Computed values

compound	symmetry	case	functional	calculated band gap [eV]
CsRbSbF5	Amm2	ε_biax = -0.8% in the (100) plane	LDA	4.64
In3GaAl2As6	P3m1	-	HSE06	0.86